First-principles data

Ca2Pt3Ga(0001) surface (No. 166), alternative termination by DFT-r2SCAN -> surface energy 1.15 J m⁻²
ordered Hf0.5Ti0.5O2(001) surface (No. 12), 14.5 Å slab by PBE+U (remark: doubtful: it includes the strain energy of another functional's geometry) -> surface energy 0.89 J m⁻²